Calculated properties

## ZGP [P4̄m2, No. 115]
r2SCAN results
unit cell volume: 79.56 Å³
number of formula units Z: 1
volume per atom: 19.89 Å³